Simulation summary

## pyrite-type SiP2 (Pa-3)
HSE06+SOC results
intrinsic Seebeck coefficient at 300 K: 16 uV/K
intrinsic Seebeck coefficient at 600 K: 21 uV/K
intrinsic Seebeck coefficient at 900 K: 20 uV/K